Simulation summary

Ge5As2Te8 in P-3m1, No. 164 by r2SCAN+rVV10 → unit-cell volume 402.6 Å³, number of atoms in the cell 15
Ta3V8Al in P3m1, No. 156 by r²SCAN → unit-cell volume 176.9 Å³, number of atoms in the cell 12, volume per atom 14.74 Å³
BaAt2 in P-3m1, No. 164 by rev-vdW-DF2 → unit-cell volume 161.9 Å³, number of formula units Z 1, volume per atom 53.98 Å³
In2O in Pn-3m by GGA-PBE → unit-cell volume (6 atoms) 134.2 Å³, volume per atom 22.37 Å³
CsMg4Sn2 in R-3m, No. 166 by r²SCAN → unit-cell volume (hexagonal axes, 21 atoms) 652.7 Å³, volume per atom 31.08 Å³
TiPtSi2 in P4/mmm, No. 123 by GGA-PBE → unit-cell volume (Z = 1) 57.37 Å³
CsPH in P1 by HSE06 → unit-cell volume 199.1 Å³, number of atoms in the cell 6
AlGaP2 in P3m1, No. 156 by PET-MAD-S 1.6 (machine-learned potential) → unit-cell volume 81.72 Å³, number of formula units Z 1, volume per atom 20.43 Å³